According to DFT (r2SCAN), amorphous Fe78B12W10 (remark: a learned potential made the glass) has a material density of 9.09 g/cm³.

According to DFT (PBEsol), a neutral Au vacancy in AgAuSn (space group F-43m) (24-atom cell) has a density of electronic states g(E) within roughly 0.4 eV on either side of the Fermi level of 0.387 states/eV per atom.

According to DFT (r2SCAN), rhombohedral ScAl(BO3)2 (space group R-3) (at 300 K) has a lattice contribution to the thermal conductivity along a within one grain of size 100 nm of 15 W/mK, an intragranular κ_lat along the b axis (grain size 100 nm) of 15 W/mK and a κL along c in a single 100 nm grain of 12 W/mK.

At the DFT (r2SCAN) level, monoclinic Sr2Ga2Si (space group C2/m) shows a CIELAB lightness of 74, an a* value of -3, a colour coordinate b* of 2 and a CIE 1976 a,b chroma of 3.

At the r²SCAN+SOC level, monoclinic Pb2CdO2BrCl (space group Cm) shows a spin splitting of the valence band of 0.00 meV, an α (VB spin splitting) of 0.06 eV Å and a CB spin splitting of 5 meV.

At the r²SCAN+U+rVV10 level, monoclinic CsNaMn2Br6 (space group C2/c) shows a cesium electric field gradient (Vzz) of 3.79 ×10²¹ V/m², an asymmetry parameter η of the Cs EFG tensor of 0.63, a magnitude of e²qQ/h at the Cs site of 0.314 MHz, a Cs NQR frequency ν_NQR (highest line) of 0.065 MHz, a sodium electric field gradient (Vzz) of 0.23 ×10²¹ V/m² and an asymmetry parameter η of the Na EFG tensor of 0.84.

At the DFT (r2SCAN) level, monoclinic Yb(SeO3)F (space group P21/c) shows an Yb magnetic moment of 0.94 μ_B.

According to r²SCAN+rVV10, monoclinic Cr2Se9 (space group C2/c) has a separation of the two highest valence bands in the VBM spin channel of 0.00 eV.

According to r²SCAN+D3(BJ), triclinic C32H26N2O4 (space group P-1) (remark: doubtful: the cell isn't fully relaxed) has an enthalpy of formation of -0.23 eV/atom.

At the hybrid DFT (HSE06) level, Sc(Mg)-Ti(Mg) in MgO shows a pair binding energy (Sc(Mg)^• + Ti(Mg)^•• ⇌ (Sc(Mg)–Ti(Mg))^•••, positive if bound) of -0.89 eV, a pair binding energy (Sc(Mg)^• + Ti(Mg)^• ⇌ (Sc(Mg)–Ti(Mg))^••, positive if bound) of -0.41 eV, a pair binding energy (Sc(Mg)^• + Ti(Mg)^× ⇌ (Sc(Mg)–Ti(Mg))^•, positive if bound) of 0.21 eV and a pair binding energy (Sc(Mg)^× + Ti(Mg)^× ⇌ (Sc(Mg)–Ti(Mg))^×, positive if bound) of 0.81 eV.

At the DFT (r2SCAN) level, the point defect Co(Cu) in cubic CuBC4N4 (space group P-43m) (1 in 4) shows a calculated largest Eg near the Fermi energy of 1.787 eV and a calculated gap between the highest occupied and lowest unoccupied levels of 0.000 eV.

According to r²SCAN+rVV10, tetragonal NiIr3 (space group I4/mmm) has a cell volume per atom of 13.3 Å^3/atom.

At the optB88-vdW level, AgGaSe2 (space group P-4m2) (remark: doubtful: it includes the strain energy of another functional's geometry) shows an enthalpy of formation of -0.39 eV/atom. When AgGaSe2 (I-42d) is measured, the formation enthalpy is -239.4 kJ/mol (298 K, EMF).

According to r²SCAN+rVV10, triclinic C32H28N4NiO8 (space group P-1) has a calculated band gap of 2.16 eV.

According to r²SCAN+rVV10, orthorhombic Ca3GaSb3 (space group Cmce) has a hole mass parallel to the c-axis of 0.35 mₑ, a hole effective mass along [010] of 0.38 mₑ and a hole eff. mass (a direction) of 0.59 mₑ.

According to r²SCAN+rVV10, amorphous Ga7Se93 (remark: a learned potential made the glass; its conductivities tend to be high) has a Cahill–Pohl κ_min at 300 K of 0.24 W/mK, a Cahill minimum lattice thermal conductivity κ_min at high temperature of 0.24 W/mK, a longitudinal speed of sound of 2.05 km s⁻¹ and a transverse sound velocity of 1.10 km s⁻¹.